Simulation summary

Task: estimate the MACE-MPA-0 (machine-learned potential) result for CaCuSnO4 in I4mm.
Answer: conventional cell volume (14 atoms) 170.6 Å³

Q: What does PBE give for Nb₂VN₃ in P-6m2, hexagonal?
A: The conventional cell volume (6 atoms) is 61.27 Å³ and the volume per atom is 10.21 Å³.

Q: What does r2SCAN+U give for NiKBO₃ in P2₁3, cubic?
A: The conventional cell volume (24 atoms) is 315.1 Å³.

Q: What does BLYP give for Ir₂SrGe₂ in Fmmm, orthorhombic?
A: The conventional cell volume is 417.6 Å³ and the number of atoms in the cell is 20.

Q: What does HSE06 give for B2 FeCo in Pm-3m, cubic?
A: The conventional cell volume is 23.58 Å³ and the number of atoms in the cell is 2.

Q: What does EAM (force field) give for Co4PdPtNi8 in P2/m?
A: The conventional cell volume is 162.7 Å³ and the number of atoms in the cell is 14.

Q: What does r2SCAN give for CuCa₂N in Cmcm, orthorhombic?
A: The conventional cell volume is 304.8 Å³, the number of formula units Z is 4 and the volume per atom is 19.05 Å³.

Q: What does r2SCAN give for Ga₃O₃N in Pm, monoclinic?
A: The conventional cell volume (Z = 4) is 359.2 Å³.

Task: estimate the MS-PBEl result for HfMn₂TeO₈ in Cmmm, orthorhombic.
Answer: conventional cell volume 272.3 Å³ and number of formula units Z 2

Task: estimate the r2SCAN result for RhMgPr in Pnma, orthorhombic.
Answer: conventional cell volume (12 atoms) 265.0 Å³

Task: estimate the HSE06 result for behierite (TaBO₄).
Answer: conventional cell volume (Z = 4) 211.2 Å³

Q: What does r2SCAN give for GaNi₃Mn in Cmmm, orthorhombic?
A: The conventional cell volume is 231.2 Å³ and the number of formula units Z is 4.

Task: estimate the r2SCAN result for Nb2V3Si in R-3m.
Answer: conventional cell volume (hexagonal axes) 264.1 Å³ and number of atoms in the cell 18

Task: estimate the PBEsol result for AgPt₄ in I4/m, tetragonal.
Answer: conventional cell volume (Z = 2) 152.6 Å³

Q: What does r2SCAN give for SnGa₂MgN₄ in P-42₁c, tetragonal?
A: The conventional cell volume is 807.7 Å³, the number of atoms in the cell is 64 and the volume per atom is 12.62 Å³.

Q: What does r2SCAN give for ZnAuNi in I4mm, tetragonal?
A: The conventional cell volume (6 atoms) is 82.26 Å³.

Q: What does PET-OMAD-S (machine-learned potential) give for Pd₂PtHfGe₂ in P2/m, monoclinic?
A: The conventional cell volume is 190.5 Å³, the number of formula units Z is 2 and the volume per atom is 15.87 Å³.

Task: estimate the r2SCAN+D4 result for C₁₂N₈S₂ in C2/m, monoclinic.
Answer: conventional cell volume 620.4 Å³ and number of formula units Z 2

Task: estimate the PBEsol result for NbTaSi₂ in R-3m, rhombohedral.
Answer: conventional cell volume (hexagonal axes) 199.1 Å³ and number of formula units Z 3

Task: estimate the bond-order (force field) result for CdTe in Cm, monoclinic.
Answer: conventional cell volume 409.1 Å³, number of atoms in the cell 12 and volume per atom 34.09 Å³

Q: What does r2SCAN give for Sr2CuZn3Ge4 in P-4m2?
A: The conventional cell volume is 197.2 Å³ and the number of atoms in the cell is 10.

Task: estimate the r2SCAN result for Zn₂OsH₆ in P2₁/c, monoclinic.
Answer: conventional cell volume 156.2 Å³ and number of formula units Z 2

Q: What does PBEsol give for AgPt₂Ta in P4/mmm, tetragonal?
A: The conventional cell volume (4 atoms) is 64.18 Å³.

Q: What does HSE06 give for HgRbF in P4/nmm, tetragonal (remark: doubtful: it relaxed to a cell whose proportions differ from the given one's by over 8%)?
A: The conventional cell volume is 180.3 Å³, the number of atoms in the cell is 6 and the volume per atom is 30.04 Å³.

Task: estimate the PET-OMat-S (machine-learned potential) result for CoMnC₂ in Pm, monoclinic.
Answer: conventional cell volume 33.08 Å³ and number of atoms in the cell 4

Q: What does HSE12 give for L10 CrPt in P4/mmm?
A: The conventional cell volume is 29.99 Å³ and the number of formula units Z is 1.

Task: estimate the rev-vdW-DF2 result for SnIr₇ in Fm-3m, cubic.
Answer: conventional cell volume 479.4 Å³ and number of formula units Z 4

Q: What does PBE give for In₂Ba₃O₆ in I4/mmm, tetragonal?
A: The conventional cell volume (Z = 2) is 398.8 Å³ and the volume per atom is 18.13 Å³.

Q: What does r2SCAN give for AlGa₃P₂Sb₂ in Cmm2, orthorhombic?
A: The conventional cell volume is 390.7 Å³, the number of formula units Z is 2 and the volume per atom is 24.42 Å³.

Task: estimate the PBEsol result for AlW in P4/nmm, tetragonal.
Answer: conventional cell volume 60.86 Å³, number of atoms in the cell 4 and volume per atom 15.21 Å³

Task: estimate the rev-vdW-DF2 result for V2Se in P4/nmm.
Answer: conventional cell volume (6 atoms) 94.24 Å³ and volume per atom 15.71 Å³

Task: estimate the HSE06 result for KScS₂O₈ in P-3m1, trigonal.
Answer: conventional cell volume (Z = 1) 187.3 Å³